{"formula": "intermetallic HfZrCu", "sg": "No. 12", "xc": "DFT-r2SCAN", "unit-cell volume [Å³]": 226.9, "number of formula units Z": 4, "volume per atom [Å³]": 18.91}
{"formula": "hafnium indium carbide Hf4InC3", "sg": "No. 194", "xc": "DFT-PBEsol", "unit cell volume [Å³]": 235.6, "number of atoms in the cell": 16, "volume per atom [Å³]": 14.72}
{"formula": "N7 O1 Ti8", "sg": "No. 225", "xc": "DFT-r2SCAN", "unit-cell volume [Å³]": 610.6, "number of atoms in the cell": 64}
{"formula": "aluminum hafnium nitride Al2HfN2", "sg": "No. 12", "xc": "rVV10", "unit-cell volume [Å³]": 117.5, "number of formula units Z": 2}
{"formula": "Br6 Sb1 Tl3", "sg": "No. 84", "xc": "r2SCAN+rVV10", "volume of the unit cell [Å³]": 646.8, "number of atoms in the cell": 20}
{"formula": "copper cobalt oxide Cu2CoO3", "sg": "No. 36", "xc": "DFT-r2SCAN", "conventional cell volume (Z = 4) [Å³]": 268.3, "volume per atom [Å³]": 11.18}
{"formula": "intermetallic Pd4ZnCuAl2", "sg": "No. 65", "xc": "DFT-r2SCAN", "unit-cell volume (16 atoms) [Å³]": 220.8}
{"formula": "copper bismuth telluride Cu3BiTe4", "sg": "No. 139", "xc": "r2SCAN+SOC", "cell volume (16 atoms) [Å³]": 391.8}
{"formula": "Ag2 Ca1 Ge1 Si1", "sg": "No. 107", "xc": "BLYP", "volume of the conventional unit cell [Å³]": 215.6, "number of formula units Z": 2, "volume per atom [Å³]": 21.56}
{"formula": "titanium oxide Ti12O23", "sg": "No. 12", "xc": "DFT-PBEsol", "unit cell volume [Å³]": 781.2, "number of atoms in the cell": 70}
{"formula": "scandium oxide Sc2O3", "sg": "No. 167", "xc": "SCAN", "unit cell volume (hexagonal axes) [Å³]": 348.3, "number of atoms in the cell": 30}
{"formula": "Cs3Ga2BTe2S4", "sg": "P-1", "xc": "r2SCAN+rVV10", "volume of the conventional unit cell (Z = 2) [Å³]": 880.8, "volume per atom [Å³]": 36.70}